First-principles data

According to r²SCAN, the 121Sb Mössbauer spectrum of LaNiPtSb2 in P4/nmm has a site-averaged isomer shift δIS (rel. to InSb) of 1.06 mm/s.